DFT results

Sc2Nb3Mn9Al (space group Imma), u: 8.0, j: 1.01, double counting: fixed, bands: r2scan, kelvin: 800; r2SCAN+DMFT at 800 K with U = 8 eV, J = 1.01 eV and a fixed double counting, paramagnetic; band gap of the paramagnetic state from DMFT: 0.0 eV; max. long-lived local moment m_z (DMFT, PM phase): 1.41 μ_B; largest equal-time local moment ⟨m_z²⟩^(1/2) from dynamical mean-field theory (DMFT): 2.52 μ_B